Task: estimate the r2SCAN meta-GGA result for NaCaLuH6 (P-6) (+1.6% biaxial strain in the (11-20) plane) (remark: doubtful).
Answer: hole eff. mass (directional harmonic avg.) 1.311 m_e

Q: What does r2SCAN meta-GGA give for YAgSSe (P2₁) (at 4 GPa)?
A: The hole eff. mass (directional harmonic avg.) is 0.519 m_e.